Calculations on monoclinic Sr6FeRu2O12 in C2/m with r2SCAN+U yield a first-neighbor distance r(Ru–O) of 1.94 angstrom, a first-neighbor distance r(Fe–O) of 1.99 angstrom and a first-neighbor distance r(Sr–O) of 2.42 angstrom.